First-principles data

formula & symmetry & system & theory & result \\
\hline
Li$_4$CuCl$_5$ & R3m, no. 160 & - & HSE06 hybrid DFT & computed band gap 3.69 eV \\
Tl$_2$SnO$_3$ & Pnma, no. 62 & electrons in the conduction band & r2SCAN + SOC & Seebeck coefficient at 600 K (doping 1e+18 per cm³) -518 μV/K; Seebeck coefficient at 600 K (doping 1e+19 per cm³) -331 μV/K; Seebeck coefficient at 600 K (doping 1e+20 per cm³) -199 μV/K; Seebeck coefficient at 600 K (doping 1e+21 per cm³) -79 μV/K \\